Simulation summary

Within r2SCAN, copper scandium selenide (Cu<sub>3</sub>ScSe<sub>3</sub>) (R-3) is found to have a cell volume V (hexagonal axes, 42 atoms) of 775.7 Å³ and a volume per atom of 18.47 Å³.

strontium cobalt tin oxide (Sr<sub>2</sub>CoSn<sub>2</sub>O<sub>7</sub>) (P-42<sub>1</sub>m) was studied in PBE+U, where its unit cell volume equals 412.1 Å³ and its number of atoms in the cell equals 24.

Within MS1, intermetallic InCu<sub>4</sub>Sn (F-43m) is found to have a cell volume (24 atoms) of 354.0 Å³ and a volume per atom of 14.75 Å³.

intermetallic BaPt<sub>2</sub>ZnSn (I-4m2) was studied in r2SCAN, where its unit cell volume equals 227.3 Å³ and its number of atoms in the cell equals 10.

Within LDA, InAt (Fm-3m) is found to have a conventional cell volume (Z = 4) of 317.1 Å³ and a volume per atom of 39.64 Å³.

cubic LiI was studied in PBE, where its unit-cell volume equals 218.1 Å³ and its number of atoms in the cell equals 8.

intermetallic IrRh (Pmmm) was studied in RPBE, where its cell volume V equals 86.90 Å³ and its number of atoms in the cell equals 6.

Within HSE06, NdDyBiO<sub>4</sub>I (P4mm) is found to have a unit-cell volume of 152.2 Å³ and a number of atoms in the cell of 8.

PbGeO2 (Cm) was studied in rev-vdW-DF2, where its cell volume equals 280.8 Å³ and its number of atoms in the cell equals 16.

Within r2SCAN, magnesium platinum silicide (MgPtSi) (P2<sub>1</sub>3) is found to have a unit cell volume (12 atoms) of 222.2 Å³.

Within SevenNet-l3i5 (machine-learned potential), ordered Si<sub>0.5</sub>Sn<sub>0.5</sub> (Amm2) is found to have a cell volume of 444.5 Å³ and a number of atoms in the cell of 16.

intermetallic Ta<sub>3</sub>Mo (P4/nmm) was studied in PBEsol, where its cell volume V (8 atoms) equals 135.6 Å³.

Pd<sub>2</sub>TeSe<sub>3</sub> (P1) was studied in r²SCAN+rVV10, where its volume of the conventional unit cell equals 139.2 Å³ and its number of formula units Z equals 1.

Within PBEsol, zirconium ruthenium platinum silicide (Zr<sub>6</sub>Ru<sub>2</sub>PtSi<sub>6</sub>) (Immm) is found to have a unit cell volume of 495.0 Å³ and a number of atoms in the cell of 30.

NiSi<sub>2</sub>P<sub>2</sub> (P2<sub>1</sub>/c) was studied in r²SCAN+rVV10, where its cell volume V (Z = 2) equals 149.6 Å³ and its volume per atom equals 14.96 Å³.

magnesium tungsten nitride (MgWN<sub>2</sub>) (P2<sub>1</sub>/m) was studied in r2SCAN, where its unit cell volume (Z = 2) equals 79.92 Å³.